Within r²SCAN, BaPt₃Ge (P4mm, tetragonal) is found to have a calculated density of 12.97 g/cc, an energy relative to competing phases of -14 meV atom⁻¹, a cohesive energy of the solid of 5.36 eV per atom and a N(EF) of 0.20 per eV per atom.